Computed values

r²SCANh predicts that Cs2GeIF5 in P-6 has a conventional cell volume of 249.6 Å³ and a number of atoms in the cell of 9.

PET-OMAD-S (machine-learned potential) predicts that TiPdGe in P4/nmm has a conventional cell volume (6 atoms) of 92.58 Å³.

DFT-PBE predicts that LaBiLu2O6 in P-3m1 has a conventional cell volume (10 atoms) of 161.1 Å³.

DFT-r2SCAN predicts that BeMn3Te4 in P3m1 (remark: not the ground state) has a conventional cell volume of 239.1 Å³ and a number of formula units Z of 1.